DFT (PBE) predicts that monoclinic hafnium zirconium titanium oxide Hf<sub>2</sub>ZrTiO<sub>8</sub> (space group P2) has a volume of the unit cell of 164.2 Å³, a number of formula units Z of 1 and a volume per atom of 13.68 Å³.